We ran r2SCAN meta-GGA on KIr₄B₄ (P4₂/n) and found that its ρ is 12.19 g/cm3, its cohesion energy is 6.31 eV/atom and its total DOS at the Fermi energy is 0.32 per eV per atom.